We ran r2SCAN+DMFT at 600 K with no U on the anions, paramagnetic, at long wavelengths on MnNi3Nd4O12 (space group P-1, triclinic) and found that its long-wave refractive index by DMFT is 2.89.
When La2NiMnO6 (space group P21/c) (double counting: following, bands: r2scan, kelvin: 600, wavelength: 633) is calculated with r2SCAN+DMFT at 600 K with no U on the anions, paramagnetic, at long wavelengths, the long-wave refractive index by DMFT is 2.36.